DFT results

Formula  Symmetry  Functional  Result
Ra4Ba2Hf5TiO18  C2/m, No. 12  r2SCANh  volume of the conventional unit cell 868.8 Å³; number of atoms in the cell 60
CdZn3Te4  P-43m  BLYP  volume of the conventional unit cell (8 atoms) 266.5 Å³
SrAl2PbO6  R32, No. 155  LDA  volume of the conventional unit cell (hexagonal axes) 310.0 Å³; number of formula units Z 3
Cd3BeS2Se2  Cmm2, No. 35  PBEsol  volume of the conventional unit cell 371.8 Å³; number of formula units Z 2; volume per atom 23.24 Å³
RbZn2BO3Br2  R32, No. 155  SCAN  volume of the conventional unit cell (hexagonal axes) 626.9 Å³; number of formula units Z 3; volume per atom 23.22 Å³
W3Sn  Pm-3n, No. 223  HSE06  volume of the conventional unit cell 132.5 Å³; number of formula units Z 2; volume per atom 16.56 Å³
1T-ZrS2  P-3m1  r2SCAN  volume of the conventional unit cell (3 atoms) 71.97 Å³; volume per atom 23.99 Å³
Ta3GeC  I4/mcm, No. 140  PBE  volume of the conventional unit cell (20 atoms) 308.0 Å³
Y4BNS2  P2/m  HISS  volume of the conventional unit cell (8 atoms) 151.7 Å³
InCl  Pm-3m, No. 221  PBE  volume of the conventional unit cell 56.94 Å³; number of atoms in the cell 2; volume per atom 28.47 Å³
thortveitite-type In2Ge2O7  -  PET-OMAD-S (machine-learned potential)  volume of the conventional unit cell 286.4 Å³; number of formula units Z 2; volume per atom 13.02 Å³
W2S3  P21/m  PET-OMat-S (machine-learned potential)  volume of the conventional unit cell (10 atoms) 166.4 Å³
L12 TaCo3  -  PET-OMAD-S (machine-learned potential)  volume of the conventional unit cell (Z = 1) 46.20 Å³; volume per atom 11.55 Å³
SnSb2Te4  R-3m  HSE06+D3  volume of the conventional unit cell (hexagonal axes) 638.6 Å³; number of formula units Z 3
AgAlO2  P63/mmc  LDA  volume of the conventional unit cell (8 atoms) 85.17 Å³
Fe2SSe  P-6m2, No. 187  PBE  volume of the conventional unit cell 53.34 Å³; number of formula units Z 1; volume per atom 13.34 Å³
BaSe2O5  C2/c  rVV10  volume of the conventional unit cell 532.8 Å³; number of atoms in the cell 32
In4AlP4As  Imm2, No. 44  r2SCAN  volume of the conventional unit cell (20 atoms) 502.5 Å³
CuAu-type InGaP2  -  PBEsol  volume of the conventional unit cell 91.48 Å³; number of formula units Z 1
HfMo3N2  P4mm, No. 99  HSE06  volume of the conventional unit cell (6 atoms) 74.08 Å³
Li2NiGe2  P4/mbm  r2SCAN  volume of the conventional unit cell (Z = 2) 152.8 Å³
HfTiS2Se2  P-3m1  r2SCAN+D3(BJ)  volume of the conventional unit cell 131.8 Å³; number of atoms in the cell 6
SrCaCd4Sb4  C2/m, No. 12  PBEsol  volume of the conventional unit cell (20 atoms) 575.1 Å³; volume per atom 28.76 Å³
LaTh2NbO8  I-42m, No. 121  r2SCAN  volume of the conventional unit cell (24 atoms) 351.4 Å³